{"compound": "Co3Rh4Be3", "space_group": "P4/mmm", "system": "double counting: fixed, bands: pbesol, kelvin: 600", "method": "PBEsol+DMFT at 600 K with a fixed double counting", "magnetic ions' share of the states at the poorer edge of the gap by DMFT, taken as 0 if there is no gap or a wide band sets it [%]": 0.00}
{"compound": "Fe2Co", "space_group": "I4/mmm", "method": "r²SCAN+DMFT at 600 K with a fixed double counting", "magnetic ions' share of the states at the poorer edge of the gap by DMFT, taken as 0 if there is no gap or a wide band sets it [%]": 0.00, "mean lasting moment of the Fe atoms by DMFT [μB]": 2.05}
{"compound": "CoPd8", "space_group": "I4/mmm", "system": "j: 0.0, double counting: fixed, bands: pbesol, kelvin: 600", "method": "PBEsol+DMFT at 600 K with J = 0 eV and a fixed double counting", "magnetic ions' share of the states at the poorer edge of the gap by DMFT, taken as 0 if there is no gap or a wide band sets it [%]": 0.00}
{"compound": "TiCoPd2", "space_group": "P4/mmm", "system": "double counting: fixed, bands: pbesol, kelvin: 600", "method": "PBEsol+DMFT at 600 K with a fixed double counting", "magnetic ions' share of the states at the poorer edge of the gap by DMFT, taken as 0 if there is no gap or a wide band sets it [%]": 0.00}
{"compound": "NiGe35Si4", "space_group": "I-4", "system": "double counting: fixed, bands: pbesol, kelvin: 600", "method": "PBEsol+DMFT at 600 K with a fixed double counting", "magnetic ions' share of the states at the poorer edge of the gap by DMFT, taken as 0 if there is no gap or a wide band sets it [%]": 0.00}
{"compound": "V2Si4O11", "space_group": "P-1", "method": "r²SCAN+DMFT at 600 K", "magnetic ions' share of the states at the poorer edge of the gap by DMFT, taken as 0 if there is no gap or a wide band sets it [%]": 88}
{"compound": "L12 Fe3Au", "system": "double counting: fixed, bands: r2scan, kelvin: 600", "method": "r²SCAN+DMFT at 600 K with a fixed double counting", "magnetic ions' share of the states at the poorer edge of the gap by DMFT, taken as 0 if there is no gap or a wide band sets it [%]": 0.00, "mean lasting moment of the Fe atoms by DMFT [μB]": 2.08}
{"compound": "Mn3Fe5", "space_group": "Cmmm", "system": "u: 6.2, double counting: fixed, bands: pbesol, kelvin: 600", "method": "PBEsol+DMFT at 600 K with U = 6.2 eV and a fixed double counting", "magnetic ions' share of the states at the poorer edge of the gap by DMFT, taken as 0 if there is no gap or a wide band sets it [%]": 0.00}
{"compound": "Co2FeSi", "space_group": "Fm-3m", "system": "double counting: fixed, bands: r2scan, kelvin: 600", "method": "r²SCAN+DMFT at 600 K with a fixed double counting", "magnetic ions' share of the states at the poorer edge of the gap by DMFT, taken as 0 if there is no gap or a wide band sets it [%]": 0.00, "mean lasting moment of the Fe atoms by DMFT [μB]": 2.47}
{"compound": "Sm2FeGe4", "space_group": "Amm2", "method": "PBEsol+DMFT at 600 K with a fixed double counting", "remark": "4f levels left out", "magnetic ions' share of the states at the poorer edge of the gap by DMFT, taken as 0 if there is no gap or a wide band sets it [%]": 0.00}
{"compound": "ZrNb3Mn4Si4", "space_group": "Pm", "system": "double counting: fixed, bands: r2scan, kelvin: 600", "method": "r²SCAN+DMFT at 600 K with a fixed double counting", "magnetic ions' share of the states at the poorer edge of the gap by DMFT, taken as 0 if there is no gap or a wide band sets it [%]": 0.00}
{"compound": "TaWMn3Si", "space_group": "P6_3mc", "system": "double counting: fixed, bands: r2scan, kelvin: 600", "method": "r²SCAN+DMFT at 600 K with a fixed double counting", "magnetic ions' share of the states at the poorer edge of the gap by DMFT, taken as 0 if there is no gap or a wide band sets it [%]": 0.00}